First-principles data

- Ge7 Pb1 (Pmm2): PET-MAD-S 1.6 (machine-learned potential) cell volume V 404.0 Å³, number of atoms in the cell 16